DFT results

Task: estimate the DFT (r2SCAN) result for Y3Mg11 (space group Immm).
Answer: ⟨V_Bader⟩(Y) 22.9 Å^3 and ⟨V_Bader⟩(Mg) 25.4 Å^3

Task: estimate the DFT (r2SCAN) result for MoNi9Ge2 (space group P4/mmm).
Answer: ⟨V_Bader⟩(Mo) 12.7 Å^3, ⟨V_Bader⟩(Ni) 10.8 Å^3 and ⟨V_Bader⟩(Ge) 12.7 Å^3

Task: estimate the DFT (r2SCAN) result for Cr2NiRh2 (space group C2/m).
Answer: ⟨V_Bader⟩(Cr) 10.3 Å^3, ⟨V_Bader⟩(Ni) 11.9 Å^3 and ⟨V_Bader⟩(Rh) 16.0 Å^3

Q: What does DFT (r2SCAN) give for Cu1 Ni3 (space group Pmm2, no. 25)?
A: The ⟨V_Bader⟩(Ni) is 10.8 Å^3 and the ⟨V_Bader⟩(Cu) is 10.6 Å^3.

Q: What does DFT (r2SCAN) give for Ga2 Sn1 Zn1 (space group Cmcm, no. 63)?
A: The ⟨V_Bader⟩(Zn) is 16.7 Å^3, the ⟨V_Bader⟩(Ga) is 19.1 Å^3 and the ⟨V_Bader⟩(Sn) is 24.6 Å^3.

Q: What does r2SCAN+rVV10 give for C₅H₁₄N₂O₇Se₂V (space group P2₁, no. 4)?
A: The ⟨V_Bader⟩(N) is 10.6 Å^3, the ⟨V_Bader⟩(H) is 5.1 Å^3, the ⟨V_Bader⟩(V) is 8.2 Å^3, the ⟨V_Bader⟩(C) is 8.1 Å^3, the ⟨V_Bader⟩(O) is 16.7 Å^3 and the ⟨V_Bader⟩(Se) is 15.3 Å^3.

Q: What does r2SCAN+U give for Ca2 Mn2 O5 (space group Ima2, no. 46)?
A: The ⟨V_Bader⟩(Ca) is 11.6 Å^3, the ⟨V_Bader⟩(Mn) is 9.2 Å^3 and the ⟨V_Bader⟩(O) is 13.7 Å^3.

Task: estimate the r2SCAN+U result for Sr2CaCu3O6 (space group P4/mmm).
Answer: ⟨V_Bader⟩(Sr) 17.2 Å^3, ⟨V_Bader⟩(Ca) 10.9 Å^3, ⟨V_Bader⟩(Cu) 13.8 Å^3 and ⟨V_Bader⟩(O) 12.9 Å^3